DFT results

HSE06 predicts that Ca_Hf–Sc_Hf in baddeleyite-type hafnium(IV) oxide (remark: the host may rearrange around Ca_Hf–Sc_Hf(0)) has a defect magnetic moment μ in the q = 0 state of 1 μ_B.